DFT results

SrZn2 in P6/mmm, hexagonal / r2SCAN / ρλ along the worst axis 12.0 ×10⁻¹⁶ Ω m²